[DFT-r2SCAN] Pt2IrO6 (Pnnm, #58): cell volume V = 193.0 Å³, number of atoms in the cell = 18